| Formula | Symmetry | Case | Method | Remark | Result |
|---|---|---|---|---|---|
| orthorhombic Sb$_2$TeS$_5$ | Cmcm, No. 63 | - | r2SCAN+rVV10 | - | effective electron mass in the a direction 0.050 m_e; electron effective mass along c 0.72 m_e; electron effective mass along b 8.8 m_e |
| orthorhombic ScHfRu | Amm2, No. 38 | - | r2SCAN | - | ρλ along the worst axis 24.4 ×10⁻¹⁶ Ω m² |
| cubic LiLuNiGe | F-43m, No. 216 | cell parameters taken from LiLuNiSi | LAK | - | hole effective mass (harmonic mean over directions) 0.273 m_e; maximum site-projected spin moment 0.000 μ_B |
| Ba4Mg2B3C9O15N9 | R3 | - | r2SCAN | - | r2SCAN-calculated ε$_{inf}$ 3.15 |
| tetragonal Ag$_2$HgGeS$_4$ | I-42m, No. 121 | - | r2SCAN | - | √⟨u_c²⟩ of Ag at 298 K 0.182 Å; rms thermal displacement of Ag atoms normal to the c axis at 298 K 0.217 Å; √⟨u_c²⟩ of Hg at 298 K 0.205 Å; rms thermal displacement of Hg atoms normal to the c axis at 298 K 0.165 Å; √⟨u_c²⟩ of Ge at 298 K 0.108 Å; rms thermal displacement of Ge atoms normal to the c axis at 298 K 0.102 Å |
| HoTe3 | Cmcm | - | r2SCAN+D3 | - | B$_0$ 47 GPa |
| monoclinic C$_{16}$H$_{10}$N$_4$ | C2, No. 5 | - | r2SCAN+rVV10 | - | electron eff. mass (19° off the (100) normal) 4.0 m_e; electron effective mass along b 5.9 m_e; electron effective mass at 19° from the c axis 15 m_e |
| monoclinic silver(I) carbonate | - | self-localized electron | r2SCAN | no self-trapped carrier was found | stabilisation energy of the self-trapped state 0.00 eV |
| LaSnF7 | P21/c | at 300 K | r2SCAN | - | 100 × F$_{cubic}$/F$_{harmonic}$ at classical thermal displacements 19; four-phonon share of heat-carrying phonon scattering in per cent 16; coherence contribution to lattice thermal conductivity in percent 25 |
| monoclinic Li$_2$LaBiSe$_4$ | P2/m, No. 10 | - | r2SCAN+rVV10 | - | volume 24.7 Å3/atom |
| hexagonal Sr$_2$Ca$_3$Sb$_3$ | P6$_3$/mcm, No. 193 | - | r2SCAN+rVV10 | - | Sr-site V$_{zz}$ 1.75 ×10²¹ V/m²; strontium electric field gradient (EFG) asymmetry parameter 0.00; magnitude of C$_Q$(Sr) 12.9 MHz; Sr NQR frequency ν$_{NQR}$ (highest line) 2.15 MHz; Ca-site V$_{zz}$ -3.11 ×10²¹ V/m²; calcium electric field gradient (EFG) asymmetry parameter 0.64 |
| tetragonal FeInTeO$_6$ | P4$_2$nm, No. 102 | - | r2SCAN+U | - | volume 11.6 Å3/atom |
| hexagonal Cs$_7$O | P-6m2, No. 187 | - | r2SCAN | - | ⟨q$_{Bader}$⟩(Cs) 0.21 e; ⟨q$_{Bader}$⟩(O) -1.45 e |
| tetragonal Ni$_5$GeSi | P4/mmm, No. 123 | - | r2SCAN | - | elastic shear modulus 94.1 GPa; Young's modulus 244 GPa; Poisson coefficient 0.30; theoretical density 8.15 g/cc; bulk modulus under hydrostatic loading 203 GPa; elastic anisotropy (universal index) 0.37 |
| Sn2SeS | P21/m | at 300 K | r2SCAN+rVV10 | - | median free path of the heat carriers 11 nm; median group velocity of heat-carrying phonons 1.5 km/s; median phonon lifetime (heat-carrying modes) 8.0 ps |
| MgCoBO4 | Pnma | interstitial Co | r2SCAN with HSE06 band edges | - | charge-state transition level (+2/+1) referenced to the VBM 2.42 eV; charge-state transition level (+2/+1) under the CBM 1.98 eV; charge-state transition level (+1/0) referenced to the VBM 2.80 eV; charge-state transition level (+1/0) under the CBM 1.60 eV |
| rhombohedral lithium iron(III) phosphate | - | - | r2SCAN+U | - | maximum phonon frequency 1274 cm-1; highest longitudinal-optic mode frequency at the Brillouin zone centre 1268 cm-1; average phonon wavenumber 484 cm-1; Debye temperature Θ$_D$ based on the mean phonon frequency ⟨ω⟩ 928 K; largest phonon DOS gap 276 cm-1; ZPE 90.0 meV atom⁻¹ |
| defect chalcopyrite zinc gallium sulfide | - | - | r2SCAN | - | bulk modulus under hydrostatic loading 51.2 GPa |
| monoclinic TlLuGeS$_3$ | P2$_1$/m, No. 11 | - | r2SCAN+rVV10 | - | bulk modulus divided by modulus of rigidity 1.81; v$_l$ 3.21 km/s; speed of sound (transverse waves) 1.81 km/s; Debye sound velocity v$_D$ 2.01 km/s; Debye characteristic temperature 204 K; κ$_{ph}$,min 0.44 W m⁻¹ K⁻¹ |
| rhombohedral Bi$_6$TeO$_{12}$ | R-3, No. 148 | F dopant on an O site (FO), 18f (0.04, 0.2, 0.39) | HSE06 | - | charge-state transition level (+1/-1) referenced to the VBM 2.34 eV; charge-state transition level (+1/-1) under the CBM 1.19 eV |
| hexagonal Hf$_6$RuSi$_2$ | P-62m, No. 189 | - | r2SCAN | - | Hf 5d contribution to N(E$_F$) in states per eV per Hf atom 1.08; Ru 4d contribution to N(E$_F$) in states per eV per Ru atom 0.84; Si 3p contribution to N(E$_F$) in states per eV per Si atom 0.22 |
| monoclinic FeSbTe | P2$_1$/c, No. 14 | (001)-oriented surface, thickness t = 5.9 Å | r2SCAN | - | maximum site-projected spin moment 2.613 μ_B |
| orthorhombic Ti$_5$C$_4$N | Immm, No. 71 | neutral C vacancy defect (VC), Wyckoff position 4j (0.5, 0, 0.1), C-rich limit | r2SCAN | - | defect formation enthalpy ΔH$_f$ 0.72 eV |
| Mg8B5N10I | Imma | - | r2SCAN | - | conduction-band effective mass 0.41 m_e |